First-principles data

r²SCAN + SOC predicts that p-type conduction in monazite-type YPO₄ (remark: The holes are so heavy that they may hop rather than move in bands, which the calculation assumes) has a Seebeck coefficient (1e+18 cm⁻³ doping, 300 K) of 732 μV K⁻¹, a Seebeck coefficient (1e+19 cm⁻³ doping, 300 K) of 533 μV K⁻¹, a Seebeck coefficient (1e+20 cm⁻³ doping, 300 K) of 336 μV K⁻¹ and a Seebeck coefficient (1e+21 cm⁻³ doping, 300 K) of 141 μV K⁻¹.
HSE06 + SOC gives n-type conduction in PbAg₂GeS₄ [No. 40] a Seebeck coefficient (1e+18 cm⁻³ doping, 300 K) of -562 μV K⁻¹, a Seebeck coefficient (1e+19 cm⁻³ doping, 300 K) of -367 μV K⁻¹, a Seebeck coefficient (1e+20 cm⁻³ doping, 300 K) of -189 μV K⁻¹ and a Seebeck coefficient (1e+21 cm⁻³ doping, 300 K) of -52 μV K⁻¹.